Li2AgPbCl6 (C2/c) / r²SCAN+rVV10 / EFG tensor eigenvalue V_zz for Li 0.034 ×10²¹ V/m² / η_Q(Li) 0.67 / Li quadrupolar coupling constant C_Q (absolute value) 0.033 MHz / max. NQR freq. (Li) 0.018 MHz / EFG tensor eigenvalue V_zz for Ag 2.82 ×10²¹ V/m² / η_Q(Ag) 0.82
BaCeI2Br2 (C2/c, no. 15) / r²SCAN+U / EFG tensor eigenvalue V_zz for Ba 3.63 ×10²¹ V/m² / η_Q(Ba) 0.93 / Ba quadrupolar coupling constant C_Q (absolute value) 20.7 MHz / max. NQR freq. (Ba) 11.8 MHz / EFG tensor eigenvalue V_zz for I 9.00 ×10²¹ V/m² / η_Q(I) 0.28
YSc5Ru4 (P4/mmm, no. 123) / DFT-r2SCAN / EFG tensor eigenvalue V_zz for Y -7.91 ×10²¹ V/m² / η_Q(Y) 0.00
CeRh2Sn (Amm2, no. 38) / DFT-r2SCAN / EFG tensor eigenvalue V_zz for Sn 10.7 ×10²¹ V/m² / η_Q(Sn) 0.57
C3H6ClN3O4 (Cmc2_1, no. 36) / r²SCAN+rVV10 / EFG tensor eigenvalue V_zz for Cl -2.88 ×10²¹ V/m² / η_Q(Cl) 0.55 / Cl quadrupolar coupling constant C_Q (absolute value) 5.69 MHz / max. NQR freq. (Cl) 2.98 MHz
AlSbSeCl4 (I-4, no. 82) / r²SCAN+rVV10 / EFG tensor eigenvalue V_zz for Al -1.30 ×10²¹ V/m² / η_Q(Al) 0.83 / Al quadrupolar coupling constant C_Q (absolute value) 4.62 MHz / max. NQR freq. (Al) 1.26 MHz / EFG tensor eigenvalue V_zz for Sb -16.4 ×10²¹ V/m² / η_Q(Sb) 0.29
Ca2SnSb4 (P-4m2) / r²SCAN+rVV10 / EFG tensor eigenvalue V_zz for Ca -0.77 ×10²¹ V/m² / η_Q(Ca) 0.88 / Ca quadrupolar coupling constant C_Q (absolute value) 0.759 MHz / max. NQR freq. (Ca) 0.149 MHz / EFG tensor eigenvalue V_zz for Sn 0.60 ×10²¹ V/m² / η_Q(Sn) 0.00
In2IrO6 (Pnnm, no. 58) / DFT-r2SCAN / EFG tensor eigenvalue V_zz for In 3.85 ×10²¹ V/m² / η_Q(In) 0.32 / In quadrupolar coupling constant C_Q (absolute value) 71.9 MHz / max. NQR freq. (In) 11.9 MHz
Ba3Al2Ge2 (Immm, no. 71) / DFT-r2SCAN / EFG tensor eigenvalue V_zz for Al -1.09 ×10²¹ V/m² / η_Q(Al) 0.39 / Al quadrupolar coupling constant C_Q (absolute value) 3.86 MHz / max. NQR freq. (Al) 1.13 MHz / EFG tensor eigenvalue V_zz for Ge 2.20 ×10²¹ V/m² / η_Q(Ge) 0.81
NiRhPd4 (C2/m, no. 12) / DFT-r2SCAN / EFG tensor eigenvalue V_zz for Ni -3.20 ×10²¹ V/m² / η_Q(Ni) 0.52 / Ni quadrupolar coupling constant C_Q (absolute value) 12.5 MHz / max. NQR freq. (Ni) 6.54 MHz / EFG tensor eigenvalue V_zz for Rh -1.37 ×10²¹ V/m² / η_Q(Rh) 0.62
ScCuIn (P-6m2, no. 187) / DFT-r2SCAN / EFG tensor eigenvalue V_zz for Sc -1.86 ×10²¹ V/m² / η_Q(Sc) 0.00 / Sc quadrupolar coupling constant C_Q (absolute value) 9.88 MHz / max. NQR freq. (Sc) 2.12 MHz / EFG tensor eigenvalue V_zz for Cu 4.53 ×10²¹ V/m² / η_Q(Cu) 0.00
La5Sn2NTe (P4/mmm) / r²SCAN+rVV10 / EFG tensor eigenvalue V_zz for Te -16.2 ×10²¹ V/m² / η_Q(Te) 0.00
La2PtP (R-3m, no. 166) / r²SCAN+rVV10 / EFG tensor eigenvalue V_zz for La -2.77 ×10²¹ V/m² / η_Q(La) 0.00 / La quadrupolar coupling constant C_Q (absolute value) 13.8 MHz / max. NQR freq. (La) 2.96 MHz / EFG tensor eigenvalue V_zz for P 0.57 ×10²¹ V/m² / η_Q(P) 0.00
La2ZnScSe5 (Cmc2_1, no. 36) / DFT-r2SCAN / EFG tensor eigenvalue V_zz for Zn 6.01 ×10²¹ V/m² / η_Q(Zn) 0.10 / Zn quadrupolar coupling constant C_Q (absolute value) 17.7 MHz / max. NQR freq. (Zn) 5.31 MHz / EFG tensor eigenvalue V_zz for Sc 0.46 ×10²¹ V/m² / η_Q(Sc) 0.99
CoNiPd (I4mm) / DFT-r2SCAN / EFG tensor eigenvalue V_zz for Co -2.72 ×10²¹ V/m² / η_Q(Co) 0.00 / Co quadrupolar coupling constant C_Q (absolute value) 27.6 MHz / max. NQR freq. (Co) 5.92 MHz / EFG tensor eigenvalue V_zz for Ni -2.04 ×10²¹ V/m² / η_Q(Ni) 0.00
BiGeTe3 (P21/m) / r²SCAN+rVV10 / EFG tensor eigenvalue V_zz for Bi -10.9 ×10²¹ V/m² / η_Q(Bi) 0.64 / Bi quadrupolar coupling constant C_Q (absolute value) 112 MHz / max. NQR freq. (Bi) 18.0 MHz / EFG tensor eigenvalue V_zz for Ge 1.40 ×10²¹ V/m² / η_Q(Ge) 0.46